First-principles data

Task: estimate the DFT (r2SCAN) result for Re₂CoGaGe₄ (P4̄n2, no. 118).
Answer: total magnetic moment 0.00 μB/formula unit